{"formula": "Hf2Se4IBr3", "sg": "P1", "xc": "MACE-MPA-0+D3(BJ) (machine-learned potential)", "conventional cell volume (10 atoms) [Å³]": 279.0}
{"formula": "InAlN2", "sg": "Pmn2_1, orthorhombic", "xc": "PBE+D3(BJ)", "unit cell volume [Å³]": 102.0, "number of formula units Z": 2, "volume per atom [Å³]": 12.75}
{"formula": "Mg3Rh2H12", "sg": "R3, rhombohedral", "xc": "r2SCAN", "unit-cell volume (hexagonal axes) [Å³]": 437.6, "number of atoms in the cell": 51}
{"formula": "Ta2Ni", "sg": "I4/mmm, tetragonal", "xc": "MS0", "volume of the conventional unit cell (6 atoms) [Å³]": 90.34}
{"formula": "FeCoPd2P2", "sg": "P-4m2, tetragonal", "xc": "PBEsol", "unit cell volume [Å³]": 73.45, "number of formula units Z": 1}
{"formula": "RhGe", "sg": "Pnma, orthorhombic", "xc": "PET-OMATPES (a learned potential that was trained on r2SCAN), at its own relaxed structure and not DFT's", "conventional cell volume [Å³]": 120.6, "number of atoms in the cell": 8, "volume per atom [Å³]": 15.08}
{"formula": "LiGaSe2", "sg": "P-4m2, tetragonal", "xc": "HSE06", "unit cell volume [Å³]": 92.44, "number of atoms in the cell": 4}
{"formula": "A15 Nb3Si", "sg": "Pm-3n, cubic", "xc": "r2SCAN", "cell volume (8 atoms) [Å³]": 132.5}
{"formula": "Hf4AgC2S", "sg": "P-6m2, hexagonal", "xc": "optB88-vdW", "unit cell volume [Å³]": 126.9, "number of atoms in the cell": 8}
{"formula": "Ba2Ge", "sg": "P-62m", "xc": "r2SCAN+rVV10", "unit cell volume (Z = 3) [Å³]": 339.8}
{"formula": "AlSiTe", "sg": "R-3m, rhombohedral", "xc": "optB86b-vdW", "unit-cell volume (hexagonal axes) [Å³]": 489.6, "number of atoms in the cell": 18, "volume per atom [Å³]": 27.20}
{"formula": "Li2Ni5O7", "sg": "C2/m, monoclinic", "xc": "r2SCAN", "volume of the conventional unit cell (28 atoms) [Å³]": 238.6, "volume per atom [Å³]": 8.520}
{"formula": "PbCd3S4", "sg": "Cm, monoclinic", "xc": "PBEsol", "unit cell volume [Å³]": 842.7, "number of formula units Z": 4}
{"formula": "ferroelectric orthorhombic ZrO2", "xc": "rigid-ion Morse (force field)", "cell volume V [Å³]": 137.0, "number of atoms in the cell": 12, "volume per atom [Å³]": 11.41}
{"formula": "HfRu2VO8", "sg": "P-4m2, tetragonal", "xc": "PBEsol", "volume of the conventional unit cell (Z = 1) [Å³]": 144.7}
{"formula": "MgO", "sg": "Fm-3m", "xc": "PBE", "unit cell volume (Z = 4) [Å³]": 78.51, "volume per atom [Å³]": 9.814}
{"formula": "Pb3HfO8", "sg": "P2", "xc": "HSE06", "volume of the unit cell (Z = 1) [Å³]": 158.2}
{"formula": "KBa3Ge2Ta2O12", "sg": "Pn-3m, cubic", "xc": "r2SCAN", "volume of the conventional unit cell [Å³]": 520.4, "number of formula units Z": 2, "volume per atom [Å³]": 13.01}
{"formula": "BaSrNiMoO6", "sg": "F-43m, cubic", "xc": "r2SCAN+rVV10", "unit cell volume [Å³]": 499.4, "number of atoms in the cell": 40, "volume per atom [Å³]": 12.49}
{"formula": "Ba15CdZr12Ti4O48", "sg": "Cm, monoclinic", "xc": "r2SCANh", "unit cell volume (Z = 2) [Å³]": 2278}
{"formula": "LiAgGa2Se4", "sg": "I-4, tetragonal", "xc": "r2SCAN", "unit-cell volume [Å³]": 385.9, "number of formula units Z": 2}
{"formula": "CuPt-ordered In2SbAs", "xc": "PBEsol", "unit cell volume (hexagonal axes) [Å³]": 377.0, "number of formula units Z": 3}
{"formula": "C14H4Se12", "sg": "P-1, triclinic", "xc": "r2SCAN+D3(BJ)", "conventional cell volume (30 atoms) [Å³]": 516.4}
{"formula": "Ba4AmO5", "sg": "I4, tetragonal", "xc": "r2SCAN", "cell volume V (Z = 2) [Å³]": 406.4}